Simulation summary

formula  functional  unit-cell volume (24 atoms) [Å³]
open-framework Si (Si24)  LDA  515.9